Simulation summary

Crystal & Space group & Theory & Result \\
\hline
CuNa$_{3}$Se$_{4}$Sn & P2$_{1}$/c, No. 14 & r2SCAN+rVV10 & hole mass (at 9° from c) 1.4 m_e; hole mass (along b) 3.8 m_e; hole mass (at 9° from the normal to the bc plane) 8.1 m_e \\
KNaO$_{4}$Se & I$\bar{4}$, No. 82 & DFT-r2SCAN & hole mass (in the ab plane) 35 m_e \\
Au$_{4}$Br$_{3}$Cl & Cmm2, No. 35 & r2SCAN+rVV10 & hole mass (along b) 0.45 m_e; hole mass (along a) 0.63 m_e; hole mass (along c) 14 m_e \\
RbKF$_{6}$ & No. 12 & DFT-r2SCAN & hole mass (along b) 0.096 m_e \\
CdNa$_{2}$O$_{4}$Zn$_{2}$ & C2/m, No. 12 & DFT-r2SCAN & hole mass (along b) 0.80 m_e; hole mass (at 4° from the normal to the bc plane) 19 m_e; hole mass (at 4° from c) 25 m_e \\
AlO$_{6}$TaTi & P$\bar{3}$1c, No. 163 & DFT-r2SCAN & hole mass (in the ab plane) 3.4 m_e; hole mass (along c) 0.46 m_e \\
AgBaO$_{3}$Y & P2$_{1}$/m, No. 11 & DFT-r2SCAN & hole mass (along b) 1.4 m_e; hole mass (along a) 4.3 m_e; hole mass (normal to the ab plane) 34 m_e \\
sarcopside-type Ni$_{3}$O$_{8}$P$_{2}$ & P2$_{1}$/c, No. 14 & r2SCAN+U & hole mass (at 8° from the normal to the ab plane) 4.0 m_e; hole mass (along b) 12 m_e; hole mass (at 8° from a) 20 m_e \\